Task: estimate the r2SCAN+rVV10 result for Pm-3m SrTiO3(100) covered by F-43m TmNiSb(100).
Answer: work of separation 1.76 J/m², shortest distance across 1.82 Å and interface dipole -0.0620 eV

Task: estimate the r2SCAN+rVV10 result for P-6m2 WC(10-11) on C2/m TaSb2(001), fit 4.
Answer: work of separation 3.82 J/m², shortest distance across 2.29 Å and contact potential 0.437 eV

Q: What does r2SCAN+rVV10 give for Pnma CaZrO3(010) covered by I4/mmm In(101) (remark: this method failed a lab check: work of separation)?
A: The work of separation is 0.726 J/m².

Q: What does r2SCAN+rVV10 give for Pm-3m BaMoO3(100) on P-6m2 InSe(0001) (remark: this method failed a lab check: work of separation)?
A: The work of separation is 0.70 J/m².